RuFeP4 [P2/m] by r2SCAN meta-GGA → minimum nearest-neighbour distance 2.225 angstrom
Pd$_6$ZnIn$_5$ [#12] by r2SCAN meta-GGA → minimum nearest-neighbour distance 2.690 angstrom